Computed values

GeSi$_3$ (P3m1, trigonal) by PBEsol -> volume of the unit cell 82.36 Å³, number of formula units Z 1